Calculated properties

PtIrB (#11) by r2SCAN meta-GGA -> free-carrier plasma frequency 6.98 eV, root mean square (RMS) electron velocity on the Fermi surface 8.23 ×10⁵ m/s, product of resistivity and mean free path 8.78 ×10⁻¹⁶ Ω m², lowest Drude plasma frequency 6.24 eV, largest principal plasma frequency 8.16 eV, best-axis ρλ 6.44 ×10⁻¹⁶ Ω m²
Ba2GeTe2S2 (P21/m), electrons by r2SCAN+SOC (remark: The undoped crystal's own electrons and holes change the coefficient by 10 μV/K or more up to 10¹⁸ per cm³ at 900 K, and the second set's often at heavier doping and lower temperature too. Those values hang on the gap, and on giving electrons and holes the same relaxation time. r2SCAN usually makes a gap too narrow. HSE06 gives these bands a gap of 1.49 eV) -> thermopower S with 1e+18 carriers/cm³ at 600 K -566 uV/K, thermopower S with 1e+19 carriers/cm³ at 600 K -370 uV/K, thermopower S with 1e+20 carriers/cm³ at 600 K -188 uV/K, thermopower S with 1e+21 carriers/cm³ at 600 K -57 uV/K
double perovskite HoBa2SbO6 by r2SCAN shifted to the HSE06 gap (remark: 4f levels left out) -> long-wavelength index of refraction 1.93, high-frequency dielectric constant ε∞ 3.73, index of refraction at 589 nm 1.96, Abbe number 47, direct optical absorption onset E_onset at 1 μm⁻¹ 6.15 eV, calculated blueshift of the absorption onset from the bandgap 0.54 eV
PaSc2Cs2Te6 (#12) by r2SCAN+rVV10 -> opposite-spin valence band edge below the VBM 0.77 eV, opposite-spin CBM relative to the overall CBM 0.08 eV